{"formula": "Sc2HfIr3", "sg": "Cmmm", "xc": "r2SCAN", "bare conduction-electron plasma energy Ep [eV]": 5.17, "minimum unscreened ħω_p over polarizations [eV]": 3.09, "energy of the lowest-lying plasmon [eV]": 13.44, "quasi-static Q_LSPR (−ε1/ε2) at 633 nm": 0.25, "percentage of solar radiation absorbed by an opaque slab [%]": 41, "T_lum (film thickness 10 nm) [%]": 34}
{"formula": "Sr5Zn3", "sg": "P4/mmm", "xc": "r2SCAN", "bare conduction-electron plasma energy Ep [eV]": 3.80, "minimum unscreened ħω_p over polarizations [eV]": 3.65, "energy of the lowest-lying plasmon [eV]": 9.01, "quasi-static Q_LSPR (−ε1/ε2) at 633 nm": 1.2, "percentage of solar radiation absorbed by an opaque slab [%]": 34, "T_lum (film thickness 10 nm) [%]": 50}
{"formula": "La3Al4Sn2", "sg": "C2/m", "xc": "r2SCAN", "bare conduction-electron plasma energy Ep [eV]": 3.09, "minimum unscreened ħω_p over polarizations [eV]": 2.57, "energy of the lowest-lying plasmon [eV]": 12.93, "quasi-static Q_LSPR (−ε1/ε2) at 633 nm": 0.01, "percentage of solar radiation absorbed by an opaque slab [%]": 47, "T_lum (film thickness 10 nm) [%]": 29}
{"formula": "Ta6Rh5Pd", "sg": "Immm", "xc": "r2SCAN", "bare conduction-electron plasma energy Ep [eV]": 6.38, "minimum unscreened ħω_p over polarizations [eV]": 6.20, "energy of the lowest-lying plasmon [eV]": 23.09, "percentage of solar radiation absorbed by an opaque slab [%]": 35, "T_lum (film thickness 10 nm) [%]": 15, "hyperbolic window width [eV]": 0.00}
{"formula": "Tm3Os", "sg": "Pnma", "xc": "r2SCAN", "bare conduction-electron plasma energy Ep [eV]": 2.09, "energy of the lowest-lying plasmon [eV]": 13.69, "percentage of solar radiation absorbed by an opaque slab [%]": 45, "T_lum (film thickness 10 nm) [%]": 23, "hyperbolic window width [eV]": 0.00, "mean imaginary part of the interband dielectric function from 800 to 2500 nm": 38}
{"formula": "MgIn12Bi6", "sg": "R-3m", "xc": "r²SCAN+rVV10", "bare conduction-electron plasma energy Ep [eV]": 4.30, "minimum unscreened ħω_p over polarizations [eV]": 4.00, "energy of the lowest-lying plasmon [eV]": 11.44, "quasi-static Q_LSPR (−ε1/ε2) at 633 nm": 1.1, "percentage of solar radiation absorbed by an opaque slab [%]": 20, "T_lum (film thickness 10 nm) [%]": 16}
{"formula": "TaW2Mo3", "sg": "P4/mmm", "xc": "r2SCAN", "bare conduction-electron plasma energy Ep [eV]": 6.97, "minimum unscreened ħω_p over polarizations [eV]": 6.75, "quasi-static Q_LSPR (−ε1/ε2) at 633 nm": 0.09, "percentage of solar radiation absorbed by an opaque slab [%]": 37, "T_lum (film thickness 10 nm) [%]": 19, "mean imaginary part of the interband dielectric function from 800 to 2500 nm": 29}
{"formula": "ZrRhPdPt", "sg": "Pmmm", "xc": "r2SCAN", "bare conduction-electron plasma energy Ep [eV]": 4.40, "minimum unscreened ħω_p over polarizations [eV]": 4.24, "energy of the lowest-lying plasmon [eV]": 9.45, "percentage of solar radiation absorbed by an opaque slab [%]": 44, "T_lum (film thickness 10 nm) [%]": 12, "hyperbolic window width [eV]": 0.00}
{"formula": "NiSn2", "sg": "Fm-3m", "xc": "r2SCAN", "bare conduction-electron plasma energy Ep [eV]": 6.25, "energy of the lowest-lying plasmon [eV]": 14.69, "quasi-static Q_LSPR (−ε1/ε2) at 633 nm": 0.22, "percentage of solar radiation absorbed by an opaque slab [%]": 37, "T_lum (film thickness 10 nm) [%]": 15, "mean imaginary part of the interband dielectric function from 800 to 2500 nm": 16}
{"formula": "CaAu2Zn2Ga2", "sg": "R-3m", "xc": "r2SCAN", "bare conduction-electron plasma energy Ep [eV]": 6.13, "minimum unscreened ħω_p over polarizations [eV]": 4.64, "energy of the lowest-lying plasmon [eV]": 12.75, "quasi-static Q_LSPR (−ε1/ε2) at 633 nm": 0.85, "percentage of solar radiation absorbed by an opaque slab [%]": 30, "T_lum (film thickness 10 nm) [%]": 35}
{"formula": "NbCoAl5", "sg": "P4/mmm", "xc": "r2SCAN", "bare conduction-electron plasma energy Ep [eV]": 4.89, "minimum unscreened ħω_p over polarizations [eV]": 3.82, "energy of the lowest-lying plasmon [eV]": 17.60, "percentage of solar radiation absorbed by an opaque slab [%]": 46, "T_lum (film thickness 10 nm) [%]": 29, "hyperbolic window width [eV]": 0.00}
{"formula": "YCo2Ga2", "sg": "P4/nmm", "xc": "r2SCAN", "bare conduction-electron plasma energy Ep [eV]": 3.40, "minimum unscreened ħω_p over polarizations [eV]": 2.52, "energy of the lowest-lying plasmon [eV]": 14.34, "quasi-static Q_LSPR (−ε1/ε2) at 633 nm": 0.42, "percentage of solar radiation absorbed by an opaque slab [%]": 38, "T_lum (film thickness 10 nm) [%]": 31}